DFT results

formula & symmetry & theory & result \\
\hline
orthorhombic BaAg$_{2}$TiS$_{4}$ & I222, no. 23 & r2SCAN & unit cell volume (16 atoms) 387.0 Å³ \\
orthorhombic YGe$_{2}$ & Fddd, no. 70 & PBEsol & volume of the conventional unit cell 507.0 Å³; number of atoms in the cell 24 \\
Fr2CaH4 & I4/mmm & SOGGA & conventional cell volume (14 atoms) 317.9 Å³; volume per atom 22.71 Å³ \\
Pb5S2SeTe2 & R-3m & r2SCAN & unit cell volume (hexagonal axes) 908.9 Å³; number of formula units Z 3 \\
Te2BiAsCl2 & Cm & HSE06+D3 & cell volume V (Z = 4) 737.8 Å³ \\
tetragonal BiIn$_{4}$Te$_{3}$ & I4/mmm, no. 139 & r2SCAN+rVV10 & volume of the unit cell 474.7 Å³; number of formula units Z 2; volume per atom 29.67 Å³ \\
tetragonal K$_{2}$HgSiSe$_{4}$ & I$\bar{4}$, no. 82 & PET-MAD-S 1.6 (machine-learned potential) & volume of the unit cell (Z = 2) 481.6 Å³ \\
trigonal Rb$_{6}$TeSe$_{5}$ & P31m, no. 157 & PBEsol & unit cell volume (12 atoms) 463.9 Å³ \\
tetragonal K$_{4}$IrCuSn$_{9}$ & P4/nmm, no. 129 & r2SCAN+rVV10 & conventional cell volume 1059 Å³; number of atoms in the cell 30 \\
Li4ZnF6 & C2/m & r2SCAN & unit cell volume (Z = 2) 205.5 Å³ \\
tetragonal Ta$_{2}$Ir$_{5}$RuC$_{4}$ & I4/mmm, no. 139 & r2SCAN & volume of the unit cell 281.8 Å³; number of formula units Z 2 \\
trigonal Ba$_{3}$Ru$_{2}$ZnO$_{9}$ & P$\bar{3}$m1, no. 164 & SevenNet-0 (machine-learned potential) & volume of the unit cell 205.6 Å³; number of atoms in the cell 15 \\
CSi3 & Imm2 & GFN1-xTB (tight binding) & unit cell volume 259.4 Å³; number of atoms in the cell 16 \\
rhombohedral Ba$_{2}$NBr & R$\bar{3}$m, no. 166 & PBEsol & unit cell volume (hexagonal axes, 12 atoms) 338.1 Å³ \\
Al4SiGe3O14 & R-3m & MACE-MPA-0 (machine-learned potential) & cell volume V (hexagonal axes, 66 atoms) 608.1 Å³; volume per atom 9.214 Å³ \\
rhombohedral NaCo₃Ge₄ & R-3m & r2SCAN & cell volume (hexagonal axes) 774.2 Å³; number of formula units Z 6 \\